r²SCAN+rVV10 predicts that orthorhombic Mn1 Sr2 Te6 (Amm2, no. 38) has a unit-cell volume (18 atoms) of 580.9 Å³. optB88-vdW gives monoclinic Au1 Na1 Pb1 Te2 (P2/c, no. 13) a unit cell volume of 334.7 Å³ and a number of formula units Z of 2. DFT (PBEsol) predicts that tetragonal Ag1 Cu1 Hg1 Si1 Te4 (I4̄, no. 82) has a conventional cell volume (16 atoms) of 462.8 Å³. DFT (r2SCAN) predicts that triclinic Bi8 O28 Si7 V1 (P1, no. 1) has a conventional cell volume (Z = 1) of 617.3 Å³ and a volume per atom of 14.03 Å³. DFT (r2SCAN) predicts that CaAu6Zn6 (Immm) has a unit-cell volume of 433.7 Å³ and a number of formula units Z of 2. optB88-vdW predicts that tetragonal Ag2 Ba1 Se4 Si1 (I4̄2m, no. 121) has a volume of the conventional unit cell (16 atoms) of 433.2 Å³ and a volume per atom of 27.08 Å³. DFT (r2SCAN) gives hexagonal Fe1 Ge1 Sc1 (P6̄2m, no. 189) a unit cell volume (Z = 3) of 147.2 Å³. DFT (r2SCAN) predicts that tetragonal Ag4 Cd1 Pt4 (I4/mmm, no. 139) has a unit cell volume of 295.7 Å³ and a number of formula units Z of 2. DFT (r2SCAN) predicts that rhombohedral ordered MnCo₂Sn₀.₅Ge₀.₅ (R3̄m, no. 166) has a unit-cell volume (hexagonal axes, 24 atoms) of 295.9 Å³. optB86b-vdW gives orthorhombic Bi1 Cl1 S1 (Pnma, no. 62) a conventional cell volume (12 atoms) of 328.8 Å³. DFT (r2SCAN) predicts that orthorhombic La7 N2 Tl3 (Cmmm, no. 65) has a unit cell volume (Z = 2) of 666.2 Å³. MACE-MPA-0 (machine-learned potential) gives monoclinic As1 In5 N2 P1 Sb1 (Cm, no. 8) a volume of the unit cell of 470.7 Å³ and a number of atoms in the cell of 20.